1. tetragonal CuGaSnSe4 (No. 82), temperature: 300: Boltzmann equation in PBEsol mean κL at 300 K (BTE, PBEsol) 4.15 W m⁻¹ K⁻¹, lowest directional κL at 300 K from the PBEsol phonon Boltzmann transport equation 4.01 W m⁻¹ K⁻¹, κL,max/κL,min at 300 K from the PBEsol phonon BTE 1.10, average fractional linewidth Γ/ω at T = 300 K from the phonon BTE with PBEsol force constants 1.21 %, relative contribution of phonon coherences to the lattice thermal conductivity at 300 K (BTE, PBEsol) 1.49 %